- Cl$_6$Li$_2$MnZn [R3]: r2SCAN+U valence-band hole effective mass within the ab plane 8.7 m_0, m*$_h$,∥c 46 m_0
- Pnma Nb2C(201) on R-3 BaSnF6(11-20): r2SCAN+rVV10 shortest nearest-neighbour distance across the interface 2.00 Å, interface dipole 0.0823 eV
- C$_3$Sc$_2$Ti$_2$ [C2/m]: DFT-r2SCAN minimum Ti–C interatomic distance 2.10 Å, minimum Sc–C interatomic distance 2.23 Å
- TmCoGa5 [P4/mmm], interstitial H: DFT-r2SCAN (remark: 4f moments left out) H binding energy (one added atom) -0.63 eV, change in cell volume induced by one extra hydrogen atom 3.4 Å3, M$_{tot}$(host cell + one H atom) − M$_{tot}$(host cell) 0.00 Bohr magnetons